DFT results

In the lab, KPO3 (amorphous) shows a refractive index of 1.474 (at 546.1 nm). Within an independent-particle absorption spectrum (r²SCAN, shifted to HSE06's gap), KPO₃ (P2₁/c, monoclinic) (gap: HSE06, wavelength: 589, thickness: 500) is found to have a calculated optical absorption edge minus bandgap of 0.62 eV, a n(589 nm) of 1.54 and a birefringence value (Δn) at λ = 589 nm of 0.022.